- Ag2ZnSiTe4 (I-4), temperature: 300, carriers: electrons, doping: 19: r²SCAN electron drift mobility along the second-best axis at T = 300 K from AMSET 876 cm² V⁻¹ s⁻¹, relative contribution of polar optical phonons to electron scattering in the pure crystal at 300 K 93 %, electron POP scattering rate at 300 K (undoped crystal) 12.0 per ps, μe (n = 10¹⁹ cm⁻³, 300 K, AMSET) 476 cm² V⁻¹ s⁻¹, AMSET n-type conductivity at 300 K for n = 10¹⁹ cm⁻³ 762 S/cm, maximum n-type power factor along the best axis at 300 K (AMSET) 14.0 μW/(cm K²)